Computed values

PBEsol run on SrC2N2Se2 (space group #15) finished: volume of the conventional unit cell = 562.3 Å³, number of formula units Z = 4, volume per atom = 20.08 Å³
r2SCAN run on MgZn2S3 (space group Cmc21) finished: volume of the conventional unit cell = 494.4 Å³, number of atoms in the cell = 24, volume per atom = 20.60 Å³
PBE+D3(BJ) run on bismuth tellurium iodide (BiTeI) (space group #156) finished: unit-cell volume (3 atoms) = 111.1 Å³, volume per atom = 37.04 Å³
r2SCAN run on LaAcCuO4 (space group I4mm) finished: cell volume V (14 atoms) = 196.4 Å³, volume per atom = 14.03 Å³
revTPSS run on α-tungsten monoboride finished: unit cell volume (16 atoms) = 163.8 Å³
r2SCAN+U run on CuAm2(SO4)2(TeO3)2 (space group P-1) finished: conventional cell volume = 295.7 Å³, number of formula units Z = 1
PBEsol run on Ag2Cu4Au3Sn3 (space group P3m1) finished: volume of the unit cell = 200.7 Å³, number of atoms in the cell = 12, volume per atom = 16.73 Å³
CHGNet 0.3.0 (machine-learned potential) run on CsNdTe2 (space group #166) (remark: not the ground state) finished: volume of the conventional unit cell (hexagonal axes) = 517.7 Å³, number of atoms in the cell = 12
r2SCAN run on RbAg2AsS4 (space group I-42m) finished: unit-cell volume (Z = 2) = 390.6 Å³, volume per atom = 24.41 Å³
PBEsol run on anatase (titanium(IV) oxide) finished: conventional cell volume = 136.2 Å³, number of formula units Z = 4
LDA run on InAl2P2As (space group I-4m2) finished: cell volume V (Z = 2) = 266.3 Å³, volume per atom = 22.19 Å³
MACE-MPA-0 (a learned potential that was trained on PBE), at its own relaxed structure and not DFT's run on TeCl4 (space group C2/c) finished: volume of the unit cell (80 atoms) = 2929 Å³, volume per atom = 36.61 Å³